BaZnIn3 (I-4m2)
functional: r²SCAN
color coordinate L*: 81
colour parameter a*: 0.00
yellowness (b*): -2
chroma in the CIE L*a*b* colour space: 2

AgCu₂Y₂ (P4/mbm)
functional: r²SCAN
color coordinate L*: 79
colour parameter a*: 3
yellowness (b*): 21
chroma in the CIE L*a*b* colour space: 22

Al₂Ag₅Ba (Immm)
functional: r²SCAN
color coordinate L*: 90
colour parameter a*: -1
yellowness (b*): 10
chroma in the CIE L*a*b* colour space: 10

AuYAs₂ (Cmce)
functional: r²SCAN
color coordinate L*: 77
colour parameter a*: 0.00
yellowness (b*): 4
chroma in the CIE L*a*b* colour space: 4

Sc₆As₃TeSe₂ (C2/m)
functional: r²SCAN
color coordinate L*: 61
colour parameter a*: 0.00
yellowness (b*): -5
chroma in the CIE L*a*b* colour space: 5

Pd₉La₂Ca (P4/mmm)
functional: r²SCAN
color coordinate L*: 75
colour parameter a*: -1
yellowness (b*): 0.00
chroma in the CIE L*a*b* colour space: 1

Zn₂Gd (Imma)
functional: r²SCAN
color coordinate L*: 79
colour parameter a*: 0.00
yellowness (b*): 11
chroma in the CIE L*a*b* colour space: 11

NiMg₂ (I4/mmm)
functional: r²SCAN
color coordinate L*: 80
colour parameter a*: 1
yellowness (b*): -2
chroma in the CIE L*a*b* colour space: 2

Pt₃LaAs (I4mm)
functional: r²SCAN
color coordinate L*: 73
colour parameter a*: -10
yellowness (b*): -2
chroma in the CIE L*a*b* colour space: 10

BaNiO3-type TiBaS₃
functional: r²SCAN
color coordinate L*: 61
colour parameter a*: 4
yellowness (b*): 6
chroma in the CIE L*a*b* colour space: 7

Cu8Ag (Immm)
functional: r²SCAN
color coordinate L*: 85
colour parameter a*: 1
yellowness (b*): 8
chroma in the CIE L*a*b* colour space: 8

Pd₁₂SrSi₆ (R3̄m)
functional: r²SCAN
color coordinate L*: 77
colour parameter a*: -3
yellowness (b*): 5
chroma in the CIE L*a*b* colour space: 6

SnGaNb₄C₂ (P6̄m2)
functional: r²SCAN
color coordinate L*: 75
colour parameter a*: 1
yellowness (b*): -2
chroma in the CIE L*a*b* colour space: 2

Ti5Si2Bi2 (Cmce)
functional: r²SCAN
color coordinate L*: 73
colour parameter a*: 0.00
yellowness (b*): 3
chroma in the CIE L*a*b* colour space: 3

Cu₃PdHf₂ (P4mm)
functional: r²SCAN
color coordinate L*: 75
colour parameter a*: -1
yellowness (b*): 2
chroma in the CIE L*a*b* colour space: 2

SnAg₃Te₃ (R3̄)
functional: r2SCAN+rVV10
color coordinate L*: 74
colour parameter a*: -3
yellowness (b*): 0.00
chroma in the CIE L*a*b* colour space: 3

Ir₂Y₃Ge₄ (C2/m)
functional: r²SCAN
color coordinate L*: 73
colour parameter a*: 0.00
yellowness (b*): 1
chroma in the CIE L*a*b* colour space: 1

Al₄PdTi₃ (P4/mmm)
functional: r²SCAN
color coordinate L*: 77
colour parameter a*: 1
yellowness (b*): 4
chroma in the CIE L*a*b* colour space: 5

ZrHf₅N₅ (C2/m)
functional: r²SCAN
color coordinate L*: 83
colour parameter a*: -1
yellowness (b*): 6
chroma in the CIE L*a*b* colour space: 6

GaTi₃C (Cmcm)
functional: r²SCAN
color coordinate L*: 75
colour parameter a*: -2
yellowness (b*): 3
chroma in the CIE L*a*b* colour space: 4

Sr3Pd2Sn9 (Immm)
functional: r²SCAN
color coordinate L*: 82
colour parameter a*: -1
yellowness (b*): 0.00
chroma in the CIE L*a*b* colour space: 1

Al₂Pt₂Pd (P4/mbm)
functional: r²SCAN
color coordinate L*: 78
colour parameter a*: 0.00
yellowness (b*): 2
chroma in the CIE L*a*b* colour space: 2

Sn₃RhMg (C2/m)
functional: r²SCAN
color coordinate L*: 81
colour parameter a*: 1
yellowness (b*): 0.00
chroma in the CIE L*a*b* colour space: 1

RuWTaTi (P4mm)
functional: r²SCAN
color coordinate L*: 80
colour parameter a*: 1
yellowness (b*): 3
chroma in the CIE L*a*b* colour space: 3

CuPd₁₀Mg₆ (P3̄1m)
functional: r²SCAN
color coordinate L*: 80
colour parameter a*: 1
yellowness (b*): 5
chroma in the CIE L*a*b* colour space: 6

AgBa₂Sb (Amm2)
functional: r2SCAN+rVV10
color coordinate L*: 64
colour parameter a*: -2
yellowness (b*): -6
chroma in the CIE L*a*b* colour space: 7

AlBaGe (P6̄m2)
functional: r²SCAN
color coordinate L*: 70
colour parameter a*: -2
yellowness (b*): 8
chroma in the CIE L*a*b* colour space: 9

Zr₃LaBa₄O₁₂ (Im3̄m)
functional: r²SCAN
color coordinate L*: 36
colour parameter a*: -3
yellowness (b*): -5
chroma in the CIE L*a*b* colour space: 6

BaIn4Sn2 (Cmmm)
functional: r²SCAN
color coordinate L*: 87
colour parameter a*: -2
yellowness (b*): 4
chroma in the CIE L*a*b* colour space: 4

ordered Zr₀.₅Ti₀.₅Sb₀.₅P₀.₅ (P6̄m2)
functional: r²SCAN
color coordinate L*: 74
colour parameter a*: 2
yellowness (b*): -1
chroma in the CIE L*a*b* colour space: 2

InWNb₁₄ (P4/mmm)
functional: r²SCAN
color coordinate L*: 82
colour parameter a*: 4
yellowness (b*): 6
chroma in the CIE L*a*b* colour space: 7

Zn₂Ag₅Sc (Amm2)
functional: r²SCAN
color coordinate L*: 81
colour parameter a*: 1
yellowness (b*): 2
chroma in the CIE L*a*b* colour space: 2